Formula & Space group & Theory & Remark & Result \\
\hline
orthorhombic Nb15Mo & Cmmm, orthorhombic & DFT (PBEsol) & - & unit cell volume 553.1 Å³; number of atoms in the cell 32 \\
orthorhombic La2Al3Sn & Pmm2, orthorhombic & DFT (r2SCAN) & - & volume of the conventional unit cell 157.7 Å³; number of formula units Z 1 \\
trigonal MoSSe & P-3m1, trigonal & PET-OMAD-S+D3(BJ) (machine-learned potential) & - & cell volume (6 atoms) 104.8 Å³ \\
orthorhombic YFe2AsP & Fmm2, orthorhombic & MACE-MPA-0 (machine-learned potential) & - & conventional cell volume 294.5 Å³; number of atoms in the cell 20 \\
LiGaSn & Fmmm & BEEF-vdW & doubtful: it relaxed to a cell whose proportions differ from the given one's by over 8% & unit cell volume 540.9 Å³; number of formula units Z 8 \\
tetragonal GdAg2 & I4/mmm, tetragonal & B3LYP & - & unit-cell volume (Z = 2) 139.7 Å³ \\
tetragonal PbSn4S5 & I4/mmm, tetragonal & DFT (PBE) & - & conventional cell volume (Z = 2) 513.9 Å³ \\
Ti2BiAs & R-3m & PET-MAD-S 1.6 (machine-learned potential) & - & volume of the unit cell (hexagonal axes, Z = 3) 241.4 Å³ \\
monoclinic Ta2W2O11 & C2, monoclinic & r2SCAN+rVV10 & - & unit cell volume 438.3 Å³; number of atoms in the cell 30; volume per atom 14.61 Å³ \\
Hf2Mn3Ni & R-3m & PET-OMat-S (machine-learned potential) & - & unit-cell volume (hexagonal axes, Z = 3) 248.7 Å³ \\
orthorhombic Ta3N5 & - & WC & - & volume of the conventional unit cell (Z = 4) 407.5 Å³ \\
orthorhombic VSnS4 & Cmmm, orthorhombic & PET-OMat-S (machine-learned potential) & - & conventional cell volume (12 atoms) 252.2 Å³ \\
trigonal In6N4PAs & P3m1, trigonal & mBEEF & - & volume of the conventional unit cell (Z = 1) 228.7 Å³; volume per atom 19.06 Å³ \\
orthorhombic MnAlF5 & Cmcm, orthorhombic & r2SCAN+U & - & unit cell volume (28 atoms) 338.2 Å³ \\
tetragonal NaBa4Sb3O & I4/mcm, tetragonal & r2SCAN+rVV10 & - & cell volume V 1246 Å³; number of formula units Z 4 \\
orthorhombic Ag2BrF2 & Immm, orthorhombic & DFT (r2SCAN) & - & unit cell volume 200.0 Å³; number of formula units Z 2; volume per atom 20.00 Å³ \\